Simulation summary

K2NiF4-type rubidium tetrafluorozincate
functional: r2SCAN
elastic shear modulus: 19.7 GPa
elastic modulus (E): 51.7 GPa
lateral contraction ratio ν: 0.31
theoretical density: 4.44 g/cm3
B: 46.3 GPa
A^U: 0.83

C34H22N6O14Zn4 in P-1
functional: r2SCAN+rVV10
elastic shear modulus: 12.9 GPa
elastic modulus (E): 34.8 GPa
lateral contraction ratio ν: 0.35
theoretical density: 2.13 g/cm3
B: 28.2 GPa
A^U: 7.2

AlTi$_4$S$_8$ in #216
functional: r2SCAN
elastic shear modulus: 38.3 GPa
elastic modulus (E): 97.2 GPa
lateral contraction ratio ν: 0.27
theoretical density: 3.16 g/cm3
B: 70.7 GPa
A^U: 0.14

NiCuAuZn in Pmmm
functional: r2SCAN
elastic shear modulus: 63.3 GPa
elastic modulus (E): 168 GPa
lateral contraction ratio ν: 0.33
theoretical density: 12.2 g/cm3
B: 166 GPa
A^U: 0.76

MgIrCu in #74
functional: r2SCAN
elastic shear modulus: 63.3 GPa
elastic modulus (E): 167 GPa
lateral contraction ratio ν: 0.32
theoretical density: 10.3 g/cm3
B: 153 GPa
A^U: 0.47

LaYS$_3$ (lanthanum yttrium sulfide) in #11
functional: r2SCAN+rVV10
elastic shear modulus: 35.6 GPa
elastic modulus (E): 92.1 GPa
lateral contraction ratio ν: 0.29
theoretical density: 4.31 g/cm3
B: 73.8 GPa
A^U: 0.18

α-ThSi2-type lanthanum disilicide
functional: r2SCAN
elastic shear modulus: 42.0 GPa
elastic modulus (E): 108 GPa
lateral contraction ratio ν: 0.28
theoretical density: 4.94 g/cm3
B: 79.9 GPa
A^U: 0.12
experiment: density = 5 g/cm³ (tetragonal, ThSi2 type)

Sr$_2$IrIn$_3$ in #194
functional: r2SCAN
elastic shear modulus: 38.0 GPa
elastic modulus (E): 94.6 GPa
lateral contraction ratio ν: 0.24
theoretical density: 7.85 g/cm3
B: 60.5 GPa
A^U: 0.20

Pd$_4$Pt$_3$Sn in #12
functional: r2SCAN
elastic shear modulus: 53.5 GPa
elastic modulus (E): 148 GPa
lateral contraction ratio ν: 0.38
theoretical density: 15.1 g/cm3
B: 207 GPa
A^U: 0.85

Tm-124 (Ba2TmCu4O8)
functional: r2SCAN
elastic shear modulus: 51.0 GPa
elastic modulus (E): 134 GPa
lateral contraction ratio ν: 0.31
theoretical density: 6.88 g/cm3
B: 111 GPa
A^U: 2.0

MgGa2Te2S2 in P-3m1
functional: r2SCAN+rVV10
elastic shear modulus: 20 GPa
elastic modulus (E): 51 GPa

Cu$_4$Co$_3$AlO$_8$ in #10
functional: r2SCAN+U
elastic shear modulus: 77 GPa
elastic modulus (E): 204 GPa